Formula & Symmetry & Functional & Remark & Magnetic moment [μB per formula unit] \\
\hline
LiCuS2 & Pnnm & DFT-r2SCAN & - & 0.00 \\
MnTiCl6 & R-3 & SCAN & another spin order may be lower & 5.00 \\